Within G0W0@r²SCAN, B2 ScPd is found to have a lifetime of electrons at 2 eV by G0W0 of 3.4 fs, an inelastic mean free path of electrons at 2 eV by G0W0 of 1.2 nm, an inelastic mean free path of electrons at 5 eV by G0W0 of 0.5 nm, a lifetime of holes at 2 eV by G0W0 of 4.6 fs and an inelastic mean free path of holes at 2 eV by G0W0 of 3.3 nm.